DFT results

TlHg6Se4Br5 [I4/m] was studied in r²SCAN+rVV10, where its mean atoms-in-molecules (AIM) basin volume for Tl equals 33.0 Å^3, its mean atoms-in-molecules (AIM) basin volume for Hg equals 24.1 Å^3, its mean atoms-in-molecules (AIM) basin volume for Se equals 28.1 Å^3 and its mean atoms-in-molecules (AIM) basin volume for Br equals 34.3 Å^3.
C28H34 [P-1] was studied in r²SCAN+rVV10, where its mean atoms-in-molecules (AIM) basin volume for C equals 10.0 Å^3 and its mean atoms-in-molecules (AIM) basin volume for H equals 6.9 Å^3.
Within r²SCAN, Sc7As3 [P63mc] is found to have a mean atoms-in-molecules (AIM) basin volume for Sc of 16.6 Å^3 and a mean atoms-in-molecules (AIM) basin volume for As of 31.2 Å^3.
Within r²SCAN+rVV10, CsMgP [P4/nmm] is found to have a mean atoms-in-molecules (AIM) basin volume for Cs of 36.7 Å^3, a mean atoms-in-molecules (AIM) basin volume for Mg of 6.7 Å^3 and a mean atoms-in-molecules (AIM) basin volume for P of 41.8 Å^3.
Sr2NiCu6Zn [C2/m] was studied in r²SCAN, where its mean atoms-in-molecules (AIM) basin volume for Sr equals 19.6 Å^3, its mean atoms-in-molecules (AIM) basin volume for Ni equals 18.6 Å^3, its mean atoms-in-molecules (AIM) basin volume for Cu equals 17.5 Å^3 and its mean atoms-in-molecules (AIM) basin volume for Zn equals 19.1 Å^3.
Zn2Ga7Al2 [C2/m] was studied in r²SCAN, where its mean atoms-in-molecules (AIM) basin volume for Zn equals 15.9 Å^3, its mean atoms-in-molecules (AIM) basin volume for Ga equals 19.6 Å^3 and its mean atoms-in-molecules (AIM) basin volume for Al equals 13.2 Å^3.
Within r²SCAN, Zr2RhAs [P21/m] is found to have a mean atoms-in-molecules (AIM) basin volume for Zr of 14.6 Å^3, a mean atoms-in-molecules (AIM) basin volume for Rh of 23.3 Å^3 and a mean atoms-in-molecules (AIM) basin volume for As of 22.9 Å^3.
Within r²SCAN, Li3Cd2IrO6 [C2/m] is found to have a mean atoms-in-molecules (AIM) basin volume for Li of 3.3 Å^3, a mean atoms-in-molecules (AIM) basin volume for Cd of 14.4 Å^3, a mean atoms-in-molecules (AIM) basin volume for Ir of 11.1 Å^3 and a mean atoms-in-molecules (AIM) basin volume for O of 13.7 Å^3.